{"formula": "BaNiSc2S4", "sg": "Cmcm", "xc": "r2SCAN shifted to the HSE06 gap", "computed E_onset − Eg [eV]": 0.21, "direct absorption edge (α = 10 μm⁻¹) [eV]": 1.35, "optical absorption coefficient for vertical transitions at a wavelength of 589 nm [per μm]": 11, "ideal solar conversion efficiency of a 0.5 micron thick PV cell without phonon-assisted absorption [%]": 19.1}